Calculations on Ge2TeSe (space group R3m) with HSE06 yield an ε$_∞$ of 14.7, a refractive index (RI) of 3.84, a double refraction of 0.415, a sub-gap reflectivity R of 0.344 and an electronic polarisability of 21.0 Å³ per formula unit. Calculations on BaSr$_2$Te$_3$ (space group P$\bar{3}$m1) with HSE06 yield an ε$_∞$ of 5.32, a refractive index (RI) of 2.31, a double refraction of 0.004, a sub-gap reflectivity R of 0.156 and an electronic polarisability of 33.0 Å³ per formula unit. Calculations on AgBa$_2$O$_6$Sb (space group I4/m) with r²SCAN yield an ε$_∞$ of 7.41, an ε$_{ion}$ of 12.0, a refractive index (RI) of 2.72, a double refraction of 0.637, a sub-gap reflectivity R of 0.214 and an electronic polarisability of 23.7 Å³ per formula unit. With r²SCAN and r²SCAN+rVV10, we obtain for MoS$_4$W (space group Cmm2) an ε$_∞$ of 10.9, an ε$_{ion}$ of 0.07, a refractive index (RI) of 3.31, a double refraction of 1.420, a sub-gap reflectivity R of 0.287 and an electronic polarisability of 20.2 Å³ per formula unit. Calculations on SrCaCuO3 (space group C2/m) with r²SCAN and HSE06 yield an ε$_∞$ of 4.19, an ε$_{ion}$ of 7.96, a refractive index (RI) of 2.05, a double refraction of 0.314, a sub-gap reflectivity R of 0.118 and an electronic polarisability of 9.90 Å³ per formula unit. Calculations on rutile-like C$_4$CoN$_6$ with r²SCAN and HSE06 yield an ε$_∞$ of 2.87, an ε$_{ion}$ of 1.10, a refractive index (RI) of 1.69, a double refraction of 0.475, a sub-gap reflectivity R of 0.066 and an electronic polarisability of 14.4 Å³ per formula unit. Calculations on Ga$_2$O$_{11}$V$_4$ (space group P$\bar{1}$) with HSE06, on the structure from r²SCAN+U yield an ε$_∞$ of 5.47. With r²SCAN, we obtain for CaTm2S4 (space group Pnma) an ε$_∞$ of 5.58, an ε$_{ion}$ of 9.01, a refractive index (RI) of 2.36, a double refraction of 0.106, a sub-gap reflectivity R of 0.164 and an electronic polarisability of 23.1 Å³ per formula unit. Calculations on C$_3$CoN$_3$Sr$_3$ (space group P6$_3$/m) with HSE06 yield an ε$_∞$ of 5.43, a refractive index (RI) of 2.33, a double refraction of 0.203, a sub-gap reflectivity R of 0.160 and an electronic polarisability of 25.0 Å³ per formula unit. Calculations on KHo2CuSe4 (space group Cmcm) with r²SCAN and r²SCAN+rVV10 yield an ε$_∞$ of 6.57, an ε$_{ion}$ of 8.10, a refractive index (RI) of 2.56, a double refraction of 0.204, a sub-gap reflectivity R of 0.193 and an electronic polarisability of 30.7 Å³ per formula unit. Calculations on BaO$_8$P$_2$Pt (space group C2/m) with HSE06 yield an ε$_∞$ of 3.32, a refractive index (RI) of 1.82, a double refraction of 0.087, a sub-gap reflectivity R of 0.085 and an electronic polarisability of 16.9 Å³ per formula unit. With HSE06, we obtain for Al$_4$BaSe$_7$ (space group Pc) an ε$_∞$ of 5.27, a refractive index (RI) of 2.29, a double refraction of 0.043, a sub-gap reflectivity R of 0.154 and an electronic polarisability of 44.0 Å³ per formula unit.